DFT results

r²SCAN predicts that Rh5CuZn2B2 [P4/mbm] has a permittivity at 633 nm (ε1) of -2.1 and a permittivity at 633 nm (ε2) of 17.
r²SCAN gives SrCaSi4 [P-3m1] a permittivity at 633 nm (ε1) of 13 and a permittivity at 633 nm (ε2) of 13.
r²SCAN gives TaW5Mo2 [Pbam] a permittivity at 633 nm (ε1) of -1.8 and a permittivity at 633 nm (ε2) of 23.
r²SCAN predicts that Pd2GeSi [Pmn21] has a permittivity at 633 nm (ε1) of 2.9 and a permittivity at 633 nm (ε2) of 21.